Calculated properties

When silicon carbide (SiC) (Pnma) (start: r²SCAN, carriers: holes) is calculated with G0W0 from r2SCAN, with spin-orbit coupling where it matters, averaged at 300 K, over all directions, the average hole effective mass (G0W0) is 0.78 m₀. In the lab, SiC (6H, P63mc) shows a hole mass of 1 m_e (single overall value).